* ZrRa2Se4 (space group No. 139): r²SCAN, of the electrons alone, at long wavelengths birefringence 0.271, refractive index 2.725
* PdK2P2 (space group No. 63): r²SCAN, of the electrons alone, at long wavelengths birefringence 0.907, refractive index 2.617
* SbTeO3F (space group No. 4): r²SCAN, of the electrons alone, at long wavelengths birefringence 0.146, refractive index 2.057
* TbAsO4 (terbium arsenate) (space group No. 141): PBEsol, of the electrons alone, at long wavelengths birefringence 0.129, refractive index 1.907
* GaSe (gallium selenide) (space group No. 12): r²SCAN, of the electrons alone birefringence 0.455, refractive index 2.570; vs experiment: GaSe (phase not stated): size of the birefringence 0.35 (at 1000 nm, approximate value), refractive index 2.94 (at 589 nm)
* scheelite-type silver perrhenate: r²SCAN, of the electrons alone, at long wavelengths birefringence 0.015, refractive index 2.127
* Bi2OS2 (space group No. 129): r²SCAN, of the electrons alone birefringence 1.102, refractive index 3.672
* Ga3AsO6 (space group Pm): r²SCAN, of the electrons alone, at long wavelengths birefringence 0.029, refractive index 1.908
* B2 NaCl (space group Pm-3m): r²SCAN, of the electrons alone, at long wavelengths birefringence 0.000, refractive index 1.613; vs experiment: NaCl (phase not stated): refractive index 1.544 (single crystal, typical value)
* CdRb2SiTe4 (space group No. 121): r²SCAN, of the electrons alone birefringence 0.360, refractive index 2.431
* LiCuO2 (space group C2/m): r²SCAN, of the electrons alone, at long wavelengths birefringence 1.368, refractive index 2.575
* ScSr2SbO6 (space group No. 225): r²SCAN, of the electrons alone, at long wavelengths birefringence 0.000, refractive index 1.970
* CdIn2Te4 (space group I-42m): r²SCAN, of the electrons alone, at long wavelengths birefringence 0.023, refractive index 2.930
* TlIClF (space group No. 11): r²SCAN, of the electrons alone birefringence 0.470, refractive index 2.041
* K2TeI4 (space group No. 123): r²SCAN, of the electrons alone, at long wavelengths birefringence 0.483, refractive index 1.998
* Pb2GeS4 (space group No. 14): r²SCAN, of the electrons alone, at long wavelengths birefringence 0.212, refractive index 2.746